Ta6W5Rh [Immm]
functional: r²SCAN
reflectance (450 nm): 52 %
reflectance (550 nm): 57 %
reflectance (633 nm): 61 %
reflectance (650 nm): 61 %

BaSr2Mg2 [No. 127]
functional: r²SCAN
reflectance (450 nm): 50 %
reflectance (550 nm): 52 %
reflectance (633 nm): 57 %
reflectance (650 nm): 57 %

Pt2MnGa [No. 139]
functional: r²SCAN
reflectance (450 nm): 47 %
reflectance (550 nm): 53 %
reflectance (633 nm): 55 %
reflectance (650 nm): 55 %

TiPd3Al [No. 63]
functional: r²SCAN
reflectance (450 nm): 46 %
reflectance (550 nm): 47 %
reflectance (633 nm): 52 %
reflectance (650 nm): 52 %

CuMnS2 [No. 51]
functional: r²SCAN
reflectance (450 nm): 28 %
reflectance (550 nm): 27 %
reflectance (633 nm): 27 %
reflectance (650 nm): 28 %

MnAl5 [No. 189]
functional: r²SCAN
reflectance (450 nm): 70 %
reflectance (550 nm): 72 %
reflectance (633 nm): 73 %
reflectance (650 nm): 73 %

CoPt3 [C2/m]
functional: r²SCAN
reflectance (450 nm): 66 %
reflectance (550 nm): 68 %
reflectance (633 nm): 71 %
reflectance (650 nm): 72 %

Sr3Cu2Ga7 [No. 166]
functional: r²SCAN
reflectance (450 nm): 59 %
reflectance (550 nm): 65 %
reflectance (633 nm): 66 %
reflectance (650 nm): 67 %

PtZnSi [No. 62]
functional: r²SCAN
reflectance (450 nm): 51 %
reflectance (550 nm): 55 %
reflectance (633 nm): 56 %
reflectance (650 nm): 56 %

La2Pd3CuGa4 [No. 115]
functional: r²SCAN
reflectance (450 nm): 48 %
reflectance (550 nm): 60 %
reflectance (633 nm): 67 %
reflectance (650 nm): 67 %

MgTa3Ru4 [No. 47]
functional: r²SCAN
reflectance (450 nm): 56 %
reflectance (550 nm): 52 %
reflectance (633 nm): 53 %
reflectance (650 nm): 52 %

Zr3NiPd2Zn3 [No. 189]
functional: r²SCAN
reflectance (450 nm): 54 %
reflectance (550 nm): 58 %
reflectance (633 nm): 59 %
reflectance (650 nm): 59 %

EuMgCdAs2 [No. 156]
functional: r²SCAN
reflectance (450 nm): 40 %
reflectance (550 nm): 33 %
reflectance (633 nm): 30 %
reflectance (650 nm): 30 %

Y5Au4In [P4/mmm]
functional: r²SCAN
reflectance (450 nm): 41 %
reflectance (550 nm): 45 %
reflectance (633 nm): 50 %
reflectance (650 nm): 51 %

Sc2In [No. 189]
functional: r²SCAN
reflectance (450 nm): 45 %
reflectance (550 nm): 49 %
reflectance (633 nm): 54 %
reflectance (650 nm): 55 %

SrIn3 [Cmcm]
functional: r²SCAN
reflectance (450 nm): 63 %
reflectance (550 nm): 69 %
reflectance (633 nm): 70 %
reflectance (650 nm): 70 %

Ca3In2Sn3 [No. 63]
functional: r²SCAN
reflectance (450 nm): 59 %
reflectance (550 nm): 61 %
reflectance (633 nm): 58 %
reflectance (650 nm): 58 %

Pd6Zn2As [No. 136]
functional: r²SCAN
reflectance (450 nm): 52 %
reflectance (550 nm): 57 %
reflectance (633 nm): 59 %
reflectance (650 nm): 60 %

BaPt4Sn2 [No. 140]
functional: r²SCAN
reflectance (450 nm): 42 %
reflectance (550 nm): 45 %
reflectance (633 nm): 45 %
reflectance (650 nm): 46 %

Mn6NiGaN2 [No. 225]
functional: r²SCAN
reflectance (450 nm): 47 %
reflectance (550 nm): 46 %
reflectance (633 nm): 45 %
reflectance (650 nm): 44 %

MgHf2Rh2 [No. 127]
functional: r²SCAN
reflectance (450 nm): 47 %
reflectance (550 nm): 44 %
reflectance (633 nm): 42 %
reflectance (650 nm): 42 %

Ta2Ir2Au [No. 127]
functional: r²SCAN
reflectance (450 nm): 50 %
reflectance (550 nm): 49 %
reflectance (633 nm): 51 %
reflectance (650 nm): 51 %

BaScPd [No. 129]
functional: r²SCAN
reflectance (450 nm): 33 %
reflectance (550 nm): 55 %
reflectance (633 nm): 59 %
reflectance (650 nm): 58 %

L12 LuAl3 [Pm-3m]
functional: r²SCAN
reflectance (450 nm): 61 %
reflectance (550 nm): 62 %
reflectance (633 nm): 60 %
reflectance (650 nm): 60 %